First-principles data

r²SCAN gives neutral Vac(Al) (next to 2 Rh and 6 Ru) in trigonal Al3RhRu2 (P-3m1, no. 164) (36-atom simulation cell) a DOS near EF (about ±0.4 eV) of 0.649 states/eV per atom.

AM05 gives triclinic Pb2Na2KCl8 (P-1, no. 2) (remark: doubtful: the average over energy may be far from the value at the Fermi level itself, and can even change the other way) a DOS near EF (about ±0.4 eV) of 0.331 states/eV per atom.

optB88-vdW predicts that orthorhombic MoNbTi2S8 (Pmm2, no. 25) has a DOS near EF (about ±0.4 eV) of 0.499 states/eV per atom.

HSE06 predicts that L10 AlMn has a DOS near EF (about ±0.4 eV) of 0.381 states/eV per atom, a spin polarization near the Fermi level of -44.09 % and a highest spin moment of any atom of 3.885 μ_B. Experimentally, AlMn (τ, P4/mmm) has an ordered moment of 1.94 μB (for Mn).

r²SCAN predicts that As substituting for S (site 3 of 8) in NbWS4 (R3m) (1 in 24) has a DOS near EF (about ±0.4 eV) of 0.375 states/eV per atom.

r2SCAN+SOC predicts that Al substituting for C (site 1 of 2) in Si6C (R3m) (1 in 8) has a DOS near EF (about ±0.4 eV) of 0.120 states/eV per atom.

PBEsol+SOC gives orthorhombic Al8AgNi6Co (Cmmm, no. 65) a DOS near EF (about ±0.4 eV) of 0.435 states/eV per atom, a highest spin moment of any atom of 0.363 μ_B and a magnitude of the largest atomic orbital magnetic moment of 0.013 μ_B.

LDA predicts that neutral H(i) in orthorhombic ordered Zr0.75Ti0.25N (Cmmm, no. 65) (32-atom simulation cell) has a DOS near EF (about ±0.4 eV) of 0.356 states/eV per atom.

PBEsol predicts that hexagonal NbScN2 (P-6m2, no. 187) has a DOS near EF (about ±0.4 eV) of 0.192 states/eV per atom and an energy relative to the ordered P63/mmc structure of 168.8 meV/atom.

HSE06 predicts that triclinic AgSrBr6 (P-1, no. 2) has a DOS near EF (about ±0.4 eV) of 0.302 states/eV per atom.

HSE06 gives orthorhombic Hg2AgMgTe4 (Ama2, no. 40) a DOS near EF (about ±0.4 eV) of 0.417 states/eV per atom.

rev-vdW-DF2 gives Sn4Zn4S7Se (P3m1) a DOS near EF (about ±0.4 eV) of 0.223 states/eV per atom.

LDA predicts that monoclinic RuNb3 (C2/m, no. 12) has a DOS near EF (about ±0.4 eV) of 0.634 states/eV per atom.

HSE06 predicts that hexagonal Nb5TaN6 (P-6m2, no. 187) has a DOS near EF (about ±0.4 eV) of 0.150 states/eV per atom.

PBEsol predicts that a neutral Te-on-Cu antisite in CuCo2Te4 (I41/amd) (28-atom cell) has a DOS near EF (about ±0.4 eV) of 0.506 states/eV per atom.

PBEsol predicts that the (100) surface of Hf2Ni2Sn (P42/mnm) (14.0 Å film) has a DOS near EF (about ±0.4 eV) of 0.607 states/eV per atom.